DFT results

r2SCAN meta-GGA predicts that hcp Co has a unit cell volume (2 atoms) of 21.18 Å³. r²SCAN+rVV10 gives C4H14N2O6P2Zn2 (No. 14) a unit cell volume (Z = 2) of 526.8 Å³ and a volume per atom of 8.780 Å³. MACE-MPA-0 (machine-learned potential) predicts that Nb3TiZr4Ge4 (No. 121) has a unit cell volume (24 atoms) of 447.4 Å³ and a volume per atom of 18.64 Å³. r2SCAN meta-GGA gives Ga2PtLa8 (No. 12) a volume of the unit cell of 676.1 Å³ and a number of formula units Z of 2. r2SCAN meta-GGA gives SnSr2O4 (No. 55) a unit cell volume (Z = 2) of 207.3 Å³. PET-MAD-S 1.6 (machine-learned potential) predicts that ordered Hf0.5Zr0.25Ti0.25N (No. 65) has a cell volume (16 atoms) of 180.1 Å³. EAM (force field) predicts that CuAg2Co (No. 25) has a volume of the unit cell of 58.35 Å³, a number of formula units Z of 1 and a volume per atom of 14.59 Å³. PET-OMat-S (machine-learned potential) predicts that Heusler Co2MnGa (Fm-3m) has a volume of the unit cell of 184.3 Å³ and a number of formula units Z of 4.